Calculated properties

r2SCAN meta-GGA gives TlS (Fm-3m) a ρ_calc of 8.07 g/cc, a decomposition energy ΔE_d (compound minus competing phases) of 59 meV per atom, a cohesive energy E_c of 2.80 eV atom⁻¹ and a DOS at E_F of 0.58 per eV per atom. When TlS (tetragonal, I4/mcm) is measured, the density is 7.62 g/cm³.